Simulation summary

When Cd₂SeS [P4̄m2, #115] (temperature: 300, grain: 1000) is calculated with Boltzmann equation in the hybrid HSE06, the mean lattice thermal conductivity at 300 K by the Boltzmann equation in HSE06 is 11.83 W/(m K), the lattice thermal conductivity in its worst direction at 300 K by the Boltzmann equation in HSE06 is 11.62 W/(m K), the ratio of the best direction's lattice thermal conductivity to the worst's at 300 K by the Boltzmann equation in HSE06 is 1.03, the mean width of the phonons, as a share of their frequency, at 300 K by the Boltzmann equation in HSE06 is 2.23 %, the share of the lattice thermal conductivity that is tunnelling between modes at 300 K by the Boltzmann equation in HSE06 is 0.50 % and the mean lattice thermal conductivity in grains of 1000 nm at 300 K by the Boltzmann equation in HSE06 is 8.15 W/(m K).